First-principles data

LaAlO3 (lanthanum aluminum oxide) in Imma was studied in an optimally tuned hybrid (PBE-based), where its tuned fraction of short-range exact exchange equals 28.1 % and its spread of the WF selected for tuning equals 1.35 Å².

Ba2MgTeO6 in Fm-3m was studied in an optimally tuned hybrid (PBE-based), where its tuned fraction of short-range exact exchange equals 25.7 % and its spread of the WF selected for tuning equals 1.72 Å².

kotoite-type cadmium orthoborate was studied in an optimally tuned hybrid (PBE-based), where its tuned fraction of short-range exact exchange equals 29.9 % and its spread of the WF selected for tuning equals 0.90 Å².

spinel ZnSc2Se4 was studied in an optimally tuned hybrid (PBE-based), where its tuned fraction of short-range exact exchange equals 34.7 % and its spread of the WF selected for tuning equals 2.49 Å².